Calculated properties

crystal; symmetry; theory; volumetric mass density [g/cm3]; cohesive energy [eV per atom]
magnesium tin telluride MgSnTe2; P3m1, No. 156; r2SCAN+rVV10; 4.90; 3.17